DFT results

Within GGA-PBEsol, Sr2Ca2SiGe (Pmn21) is found to have a cell volume of 354.9 Å³ and a number of formula units Z of 2.
B82 Ni2In was studied in MACE-MPA-0 (machine-learned potential), where its cell volume (6 atoms) equals 84.75 Å³.
Within r²SCAN, BaMgAsF (P4/nmm) is found to have a cell volume of 185.2 Å³ and a number of atoms in the cell of 8.
LuSeS (P4/nmm) was studied in vdW-DF3-opt2, where its cell volume equals 121.0 Å³ and its number of atoms in the cell equals 6.
Within HSEsol, Ni8Si (I4/mmm) (remark: doubtful) is found to have a cell volume (18 atoms) of 188.3 Å³.
Within r²SCAN, ZnHg2S3 (Cc) is found to have a cell volume of 568.1 Å³ and a number of atoms in the cell of 24.
Within WC, Lu2N (P-3m1) is found to have a cell volume (3 atoms) of 55.04 Å³.
RhNiCu (I4mm) was studied in SevenNet-0 (machine-learned potential), where its cell volume (Z = 2) equals 74.60 Å³.
Within r2SCAN+rVV10, InAsSe (Pnma) is found to have a cell volume of 321.4 Å³ and a number of atoms in the cell of 12.
Within LDA, antiperovskite Ca3SnO (Pm-3m) is found to have a cell volume (Z = 1) of 104.8 Å³ and a volume per atom of 20.95 Å³.
Within SevenNet-0 (machine-learned potential), ScYO3 (P3m1) is found to have a cell volume (Z = 1) of 63.48 Å³.
bismuth manganite (BiMnO3) (R3) was studied in r2SCAN+rVV10 (remark: not the ground state), where its cell volume (hexagonal axes) equals 363.8 Å³ and its number of formula units Z equals 6.